Computed values

| compound | space group | case | method | remark | result |
|---|---|---|---|---|---|
| tetragonal RhRuTiSc | P4mm | - | r2SCAN meta-GGA | - | Sc 3d partial density of states at the Fermi level per eV per Sc atom 0.19; Ti 3d partial density of states at the Fermi level per eV per Ti atom 0.31; Ru 4d partial density of states at the Fermi level per eV per Ru atom 0.094; Rh 4d partial density of states at the Fermi level per eV per Rh atom 0.22 |
| orthorhombic Zn4ScCa | Pmmm | - | r2SCAN meta-GGA | - | σ_abs/V for a small spherical nanoparticle in water at λ = 400–700 nm 26 μm²/μm³; σ_abs/V for a small spherical nanoparticle in water at λ = 700–1350 nm 5.5 μm²/μm³ |
| tetragonal Zr3GeO8 | I-42m | F_O center, site 8i at 0.21 0.21 0.41 | r2SCAN with HSE06 band edges | further charges may be stable | ε(-/+) − Ev 4.50 eV; Ec − ε(-/+) 1.22 eV |
| monoclinic ordered Cd0.5Zn0.5Se0.75Te0.25 | C2 | - | MACE-MPA-0 (machine-learned potential) | - | frequency of the lowest Γ-point optical mode (negative values denote imaginary frequencies) 47.59 cm-1 |
| C11H21NO4 | P21 | - | r2SCAN+rVV10 | - | C11 22.4 GPa; C12 8.4 GPa; C13 9.0 GPa; C22 21.4 GPa; C23 9.3 GPa; C33 18.8 GPa |
| monoclinic Ga3BN2As2 | Cm | - | DFT (PBEsol) | - | enthalpy of formation -0.2 eV atom⁻¹ |
| In4.5Ga2.5Te10 | R32 | random alloy | HSE06 hybrid DFT | - | calculated fundamental gap including spin–orbit effects 1.67 eV; calculated minimum direct band gap 1.77 eV; calculated bandgap bowing coefficient b 0.00 eV |
| Ni2Mn3O8 | P-1 | - | r2SCAN meta-GGA | - | largest atomic magnetic moment 2.44 Bohr magnetons; volume magnetization μ0M 0.47 T; ferromagnetic stabilization energy relative to the lowest competing magnetic order -89 meV per magnetic atom |